First-principles data

* monoclinic arsenic telluride: r2SCAN+D3(BJ) lowest Γ-point phonon frequency excluding acoustic modes (imaginary reported as negative) 38.92 cm-1
* germanium diiodide (GeI2) (space group R-3m): r2SCAN+rVV10 average Bader charge of Ge 0.75 e, average Bader charge of I -0.37 e
* IrRhW2 (space group Pmm2): r2SCAN real part ε_1 of the complex permittivity for 633 nm light 6.1, imaginary relative permittivity (2nk) at 633 nm 20
* Rh(111) on Ta-ended TaN(0001) (tungsten carbide structure): r2SCAN+rVV10 (remark: this method failed its lab check) reversible work per unit area to separate the interface into two free surfaces 6.41 J/m², work of adhesion (limited to the metal's work of cohesion) 5.34 J/m², wetting angle 0 °